Simulation summary

| formula | space group | functional | result |
|---|---|---|---|
| ordered In1.5Al0.5NSb | Pmm2 | r2SCAN+SOC | cell volume 178.5 Å³; number of atoms in the cell 8 |
| ScCoB4 | Pbam | r2SCAN meta-GGA | conventional cell volume (Z = 4) 205.4 Å³ |
| orthorhombic-I HfO2 | Pbca | GGA-PBEsol | unit cell volume (Z = 8) 271.3 Å³ |
| Ga2AlNAs2 | I-4m2 | PET-MAD-S 1.6 (machine-learned potential) | unit-cell volume (12 atoms) 221.4 Å³; volume per atom 18.45 Å³ |
| LaNi4Zn8 | I4/mmm | r2SCAN meta-GGA | conventional cell volume (26 atoms) 370.5 Å³ |
| Au5Bi6 | C2/m | r2SCAN+rVV10 | unit cell volume (22 atoms) 552.9 Å³ |
| Hf2CSi | Pmc21 | r2SCAN meta-GGA | volume of the conventional unit cell (Z = 2) 113.1 Å³ |
| CuRh2Al | Fm-3m | DFT-LDA | cell volume (16 atoms) 200.1 Å³; volume per atom 12.51 Å³ |
| KRhS2 | R3m | r2SCAN meta-GGA | unit-cell volume (hexagonal axes) 241.1 Å³; number of formula units Z 3; volume per atom 20.10 Å³ |
| NaTaF6 | Fm-3m | MS-B86bl | volume of the unit cell (32 atoms) 633.0 Å³ |
| NaRhTe2 | R-3m | PET-OMat-S (machine-learned potential) | unit cell volume (hexagonal axes) 311.7 Å³; number of atoms in the cell 12 |
| CsLaHf2O6 | P4/mmm | GGA-PBE | unit cell volume (Z = 1) 144.7 Å³ |
| HfPdAgSn | F-43m | GGA-PBEsol | unit-cell volume 289.0 Å³; number of atoms in the cell 16 |
| ZrSc7Sb4 | I-42m | GGA-PBEsol | unit cell volume 538.0 Å³; number of atoms in the cell 24 |
| Co4PtNi2 | R3m | r2SCAN meta-GGA | unit-cell volume (hexagonal axes) 243.6 Å³; number of formula units Z 3 |
| SbGaO2S | P4mm | HSE06 hybrid DFT | unit-cell volume (Z = 1) 77.07 Å³ |